Calculated properties

Dion–Jacobson layered perovskite CsBiNb2O7(2 1 0) slab, O-terminated, with O, O, Nb and CsBiO beneath by r2SCAN → outer atoms move out from slab middle (O) -0.12 Å
pyrite-type ZnSe2 [Pa-3], (110) surface, ending in Se over Zn2Se2 by r2SCAN → outer atoms move out from slab middle (Se) 0.12 Å
Heusler Rh2CuSn [Fm-3m], (100) surface, ending in half a plane of Rh over CuSn by r2SCAN → outer atoms move out from slab middle (Rh) -0.28 Å
HoOs2Si2 [I4/mmm], (001) surface, ending in half a plane of Ho over Si by r2SCAN → outer atoms move out from slab middle (Ho) -0.46 Å
Y2(CN2)3(1 0 0) slab [C2/m], N-terminated, with C beneath by r2SCAN → outer atoms move out from slab middle (N) -0.09 Å
Ba2MgGe2O7 [P-421m], (101) surface, ending in O (out of GeO) over Ba, 2 O, Ge (out of GeO) and MgO by r2SCAN → outer atoms move out from slab middle (O) -0.12 Å
Cr2Te3 [P-31c], (10-11) surface, ending in half a plane of Cr over Te by r2SCAN → outer atoms move out from slab middle (Cr) -0.64 Å
Cs3Bi2Br9 perovskite(10-10) slab, terminated by a half layer of CsBr, with 2 Br beneath by r²SCAN+rVV10 → outer atoms move out from slab middle (Br) -0.03 Å, outer atoms move out from slab middle (Cs) -0.38 Å